Calculated properties

Task: estimate the HSE06 result for Mo2SnPbO8 (P21).
Answer: mean distance from Sn to its 3 nearest neighbours 2.157 Å and mean distance from Pb to its 3 nearest neighbours 2.336 Å